Computed values

Compound, Space group, Method, Remark, Magnetic moment [μB/formula unit]
CrGa4, C2/m, GGA-PBE, -, 0.00
Li2Pd2Be, Immm, r²SCAN, -, 0.00
Zn3Tl2Te4, "C222, #21", r²SCAN+rVV10, -, 0.00
Pd2CoFe, "I4/mmm, #139", PBEsol+SOC, -, 5.48
wurtzite manganese monoselenide, -, r²SCAN+rVV10, -, 0.00
AlFe3Si, "Pm-3m, #221", GGA-PBEsol, another spin order may be lower, 4.91
HoBi (holmium monobismuthide), "Fm-3m, #225", LDA, not the ground state, 3.94
Cu2Ca2Si, "C2/c, #15", r²SCAN, -, 0.00
Ni5PtMn4, "C2/m, #12", r²SCAN, another spin order may be lower, 18.62
ZrRb2SCl4, "P4/mmm, #123", r²SCAN, -, 0.00
ZrP2O7 (zirconium(IV) pyrophosphate), "Pnnm, #58", r²SCAN+rVV10, -, 0.00
Ga6Ca5O14, "Cmc21, #36", HSE, -, 0.00
Mn2O4B, "P21/c, #14", HSE, -, 0.00
Pd3S8, "R-3, #148", r²SCAN, -, 0.00
Ac4SbSi2O8Br, "P21/m, #11", r²SCAN+rVV10, -, 0.00
Zn3O4Se2Te, "P213, #198", r²SCAN+rVV10, -, 0.00
Mn4TiSc, "F-43m, #216", WC, another spin order may be lower, 1.15
EuK2SiSe5, "P21/c, #14", r²SCAN+rVV10, -, 7.00
NiC2N2SeS, "Cm, #8", r²SCAN, another spin order may be lower, 2.00
MnPS3 (manganese thiophosphate), "C2/m, #12", rVV10, not the ground state, 4.98
A15 Mo3Sn, Pm-3n, GGA-PBEsol, -, 0.00
TiMnO3, R3c, SCAN, not the ground state, 5.0
Pt8Co, "I4/mmm, #139", r²SCAN, -, 3.93
Ti5SiAs2, "Amm2, #38", r²SCAN, -, 0.00